First-principles data

[r2SCAN+rVV10] Na4P4Ra3 in Immm: theoretical min. direct gap = 0.68 eV, theoretical band gap with SOC = 0.59 eV